Calculated properties

BSi2P (I-42d, tetragonal) by r2SCAN → lowest zone-center optical phonon frequency (negative if imaginary) 217.0 cm-1
α-(O2)AuF6 by r2SCAN+rVV10 shifted to the HSE06 gap → refractive index at 589 nm in a direction 48° from the b axis 1.76, refractive index at 589 nm for light polarized at 28° to a 2.08, refractive index at 589 nm at 36° to the c axis 3.24
Sr4As2HBr (R-3m) by optB88-vdW → lowest zone-center optical phonon frequency (negative if imaginary) 37.01 cm-1
CsNa2InBr6 (R3, rhombohedral) by r2SCAN+rVV10 → conduction-band effective mass 0.82 m₀
Ir2O5 (C2/c, monoclinic) by r2SCAN → N(E_F) 0.40 per eV per atom
Pt3ZrTeSe7 (P3m1, trigonal), at 1 GPa by LDA → calculated energy gap 0.00 eV
Ta2SiGe3 (C2) by r2SCAN → intrinsic resistivity at 300 K 36.6 uOhm cm; vs lab value: TaGe1.5Si0.5 (alloy, P6222): resistivity = 46 μΩ cm (298 K)
Ca2PF (R-3m) by r2SCAN → volumetric mass density 2.59 g/cm^3, energy above the convex hull of competing phases 214 meV atom⁻¹, crystal binding energy relative to isolated atoms 4.32 eV per atom
Sr2ZnSbN (P21/m) by r2SCAN → slope of E_g(T) at 300 K from lattice expansion alone 0.05 meV/K, ΔE_g from zero-point lattice expansion 4 meV, implicit (lattice dilation) shift of E_g at 300 K from its static-lattice value 15 meV
KNaO (P4/nmm), electrons by HSE06 + SOC → Seebeck coefficient α for a doping density of 1e+18/cm³ at 600 K -460 μV K⁻¹, Seebeck coefficient α for a doping density of 1e+19/cm³ at 600 K -265 μV K⁻¹, Seebeck coefficient α for a doping density of 1e+20/cm³ at 600 K -101 μV K⁻¹
InSb3S6 (P21/m, monoclinic) by r2SCAN+rVV10 and r2SCAN → conduction-band Fröhlich electron–phonon coupling constant 2.25, electron polaron binding energy 53 meV, e⁻ polaron eff. mass 1.2 m₀, Fröhlich polaron coupling constant for holes 2.08, hole polaron binding energy 50 meV, hole polaron effective mass 1.2 m₀
Sr2Rh4Sn3Sb (P-4m2), 121Sb Mössbauer spectrum by r2SCAN → Sb isomer shift δ (vs. InSb) 1.47 mm/s, Sb quadrupole coupling constant 6.44 mm/s, antimony electric field gradient (V_zz) -14.7 ×10²¹ V/m², asymmetry parameter of the electric field gradient at Sb 0.00
SnTa3S6 (P63/mcm, hexagonal) by r2SCAN + SOC (remark: The undoped crystal's own electrons and holes change the coefficient by 10 μV/K or more up to 10²¹ per cm³ at 300 K, up to 10²¹ at 600 K and up to 10²¹ at 900 K, and the second set's often at heavier doping and lower temperature too. Those values hang on the overlap, and on giving electrons and holes the same relaxation time. r2SCAN can close a real gap. HSE06 gives these bands no gap) → intrinsic σ/τ along the a axis at 300 K 160 ×10¹⁸ per Ω m s, intrinsic σ/τ along the a axis at 600 K 160 ×10¹⁸ per Ω m s, intrinsic σ/τ along the a axis at 900 K 150 ×10¹⁸ per Ω m s, σ_c/τ (undoped, 300 K) 6.3 ×10¹⁸ per Ω m s, σ_c/τ (undoped, 600 K) 6.1 ×10¹⁸ per Ω m s, σ_c/τ (undoped, 900 K) 6.0 ×10¹⁸ per Ω m s
BiGa3O6 (C2/c) by r2SCAN → cell volume per atom 12.1 Å3/atom
SiC (P63mc), Fe migration by the interstitial mechanism, 4H, charge 0, unpaired electrons: 2 by HSE06 → (0 0 1) in-plane migration barrier 1.99 eV
P-31m SrSb2O6(11-20) on P42/mnm NiF2(101) by r2SCAN+rVV10 → work of interfacial separation 1.06 J/m2, shortest distance across the interface 1.98 Å, interface dipole Δ -0.886 eV